Simulation summary

L12 Fe3Pt (Pm-3m)
functional: r²SCAN+D3
ΔEf: -0.14 eV per atom

Bi2Ga4S9 (#11)
functional: r²SCAN+rVV10
ΔEf: -0.62 eV per atom